BiCrI₆ (bismuth chromium iodide) [C2, monoclinic] | r2SCAN+U+rVV10 shifted to the HSE06 gap | static index of refraction (electronic only): 2.51 | optical permittivity ε_opt: 6.32 | RI at 589 nm: 3.04 | static electronic birefringence: 0.099 | Δn at 589 nm: 0.136 | photon energy at which the direct absorption coefficient reaches 1 μm⁻¹: 2.03 eV